First-principles data

Task: estimate the r2SCAN result for B5P3Sb2 (space group R3m, rhombohedral).
Answer: unit cell volume (hexagonal axes, 30 atoms) 425.6 Å³

Q: What does GFN1-xTB (tight binding) give for Si2GeC (space group P-4m2)?
A: The unit cell volume (Z = 1) is 65.23 Å³ and the volume per atom is 16.31 Å³.